* Zr₂Pd₂Au (space group Cmcm): r2SCAN quadrupole coupling size (Pd) 63.4 MHz, highest NQR line (Pd) 18.8 MHz
* K2LiCrH6 (space group P-3m1): r2SCAN quadrupole coupling size (Li) 0.127 MHz, highest NQR line (Li) 0.063 MHz, field gradient Vzz (Cr) -0.74 ×10²¹ V/m², field gradient's asymmetry (Cr) 0.00, quadrupole coupling size (Cr) 2.69 MHz, highest NQR line (Cr) 1.34 MHz